Q: What does r2SCAN give for tetragonal Ni3Ta?
A: The vibrational contribution to the entropy at 50 K is 6.4 J/(mol K), the vibrational contribution to the entropy at 100 K is 32.0 J/(mol K), the vibrational contribution to the entropy at 200 K is 82.4 J/(mol K), the vibrational contribution to the entropy at 298 K is 118.0 J/(mol K), the vibrational contribution to the entropy at 600 K is 185.2 J/(mol K) and the vibrational contribution to the entropy at 1000 K is 235.6 J/(mol K).

Q: What does r²SCAN+rVV10 give for ordered Mg0.8Zn0.2Se (#160)?
A: The vibrational contribution to the entropy at 50 K is 8.6 J/(mol K), the vibrational contribution to the entropy at 100 K is 23.4 J/(mol K), the vibrational contribution to the entropy at 200 K is 48.4 J/(mol K), the vibrational contribution to the entropy at 298 K is 66.0 J/(mol K), the vibrational contribution to the entropy at 600 K is 99.4 J/(mol K) and the vibrational contribution to the entropy at 1000 K is 124.6 J/(mol K).

Task: estimate the r2SCAN result for AlH3 (#227).
Answer: vibrational contribution to the entropy at 50 K 1.2 J/(mol K), vibrational contribution to the entropy at 100 K 5.6 J/(mol K), vibrational contribution to the entropy at 200 K 17.6 J/(mol K), vibrational contribution to the entropy at 298 K 30.0 J/(mol K), vibrational contribution to the entropy at 600 K 66.4 J/(mol K) and vibrational contribution to the entropy at 1000 K 104.8 J/(mol K)
Experimentally, AlH3 (R-3c) has a standard entropy of 30 J/(mol K) (single crystal, 298 K).

Q: What does r2SCAN give for Sc5CsS8 (#12)?
A: The vibrational contribution to the entropy at 50 K is 38 J/(mol K), the vibrational contribution to the entropy at 100 K is 118 J/(mol K), the vibrational contribution to the entropy at 200 K is 280 J/(mol K), the vibrational contribution to the entropy at 298 K is 399 J/(mol K), the vibrational contribution to the entropy at 600 K is 630 J/(mol K) and the vibrational contribution to the entropy at 1000 K is 806 J/(mol K).

Task: estimate the r2SCAN result for SnBaSi3O9 (#188).
Answer: vibrational contribution to the entropy at 50 K 20 J/(mol K), vibrational contribution to the entropy at 100 K 64 J/(mol K), vibrational contribution to the entropy at 200 K 158 J/(mol K), vibrational contribution to the entropy at 298 K 239 J/(mol K), vibrational contribution to the entropy at 600 K 427 J/(mol K) and vibrational contribution to the entropy at 1000 K 591 J/(mol K)

Q: What does r2SCAN give for Ba4O3F2 (C2/m)?
A: The vibrational contribution to the entropy at 50 K is 41.4 J/(mol K), the vibrational contribution to the entropy at 100 K is 114.3 J/(mol K), the vibrational contribution to the entropy at 200 K is 231.3 J/(mol K), the vibrational contribution to the entropy at 298 K is 312.3 J/(mol K), the vibrational contribution to the entropy at 600 K is 463.5 J/(mol K) and the vibrational contribution to the entropy at 1000 K is 576.9 J/(mol K).

Task: estimate the r2SCAN result for Co3Fe5 (#229).
Answer: vibrational contribution to the entropy at 50 K 4.8 J/(mol K), vibrational contribution to the entropy at 100 K 37.6 J/(mol K), vibrational contribution to the entropy at 200 K 123.2 J/(mol K), vibrational contribution to the entropy at 298 K 191.2 J/(mol K), vibrational contribution to the entropy at 600 K 322.4 J/(mol K) and vibrational contribution to the entropy at 1000 K 422.4 J/(mol K)

Task: estimate the r2SCAN result for ScLaS3 (#62).
Answer: vibrational contribution to the entropy at 50 K 12.5 J/(mol K), vibrational contribution to the entropy at 100 K 44.5 J/(mol K), vibrational contribution to the entropy at 200 K 105.0 J/(mol K), vibrational contribution to the entropy at 298 K 148.5 J/(mol K), vibrational contribution to the entropy at 600 K 231.5 J/(mol K) and vibrational contribution to the entropy at 1000 K 294.5 J/(mol K)